We ran r²SCAN on Pd2Sn3 (P-3m1) and found that its density of states within about 0.2 eV of the Fermi level is 0.440 states/eV per atom. We ran vdW-DF3-opt2 on a (11-20) film of Ag3Al (about 9 Å thick, with Au for the outermost Ag) and found that its density of states within about 0.2 eV of the Fermi level is 0.309 states/eV per atom. When W2RuN (P-6m2) is calculated with LDA, the density of states within about 0.2 eV of the Fermi level is 0.513 states/eV per atom and the mean Fermi velocity is 4.071 10⁵ m/s. We ran LDA on RhCo5 (P-62m) and found that its density of states within about 0.2 eV of the Fermi level is 1.117 states/eV per atom, its spin polarisation near the Fermi level is -25.29 % and its largest spin moment on one atom is 1.715 μB. We ran HISS on CoCuAuNi2 (P4mm) (+1.6% biaxial strain in the (001) plane, other dimensions held) and found that its density of states within about 0.2 eV of the Fermi level is 0.220 states/eV per atom, its spin polarisation near the Fermi level is -6.11 % and its largest spin moment on one atom is 1.885 μB. When Ti3S4Se2 (P3m1) is calculated with HSE06+D3(BJ), the density of states within about 0.2 eV of the Fermi level is 0.098 states/eV per atom. When Fe2Co2In (R-3m) is calculated with HSE06, the density of states within about 0.2 eV of the Fermi level is 0.403 states/eV per atom, the spin polarisation near the Fermi level is -41.91 % and the largest spin moment on one atom is 3.143 μB. When Ba2Ag4InGe3 (P-4m2) (on the lattice of Ba2Ag4InSn3) is calculated with PBEsol, the density of states within about 0.2 eV of the Fermi level is 0.534 states/eV per atom, the shear modulus (Hill average) is 19.19 GPa, the Young's modulus (Hill average) is 48.55 GPa, the elastic constant C11 is 64.70 GPa, the elastic constant C12 is 10.63 GPa and the elastic constant C13 is 26.37 GPa. When Ru9Pt (P-6m2) (+1.8% shear strain between [1-100] and [11-20]) is calculated with r²SCAN, the density of states within about 0.2 eV of the Fermi level is 0.849 states/eV per atom, the energy relative to the unstrained cell is 2.512 meV/atom and the shear stress is 3.292 GPa. When Ti2AgZnGa2 (P-6m2) (at 12 GPa) is calculated with OFR2, the density of states within about 0.2 eV of the Fermi level is 0.580 states/eV per atom. We ran LDA on SrMg6Al2 (P4/mmm) (+1.5% biaxial strain in the (001) plane, other dimensions held) (remark: doubtful) and found that its density of states within about 0.2 eV of the Fermi level is 0.406 states/eV per atom. We ran PBEsol on AgGeSiP3 (Cm) and found that its density of states within about 0.2 eV of the Fermi level is 0.100 states/eV per atom, its shear modulus (Hill average) is 36.09 GPa, its Young's modulus (Hill average) is 95.01 GPa, its Poisson's ratio (Hill average) is 0.317, its longitudinal speed of sound in a polycrystal is 5.654 km/s and its transverse speed of sound in a polycrystal is 2.929 km/s.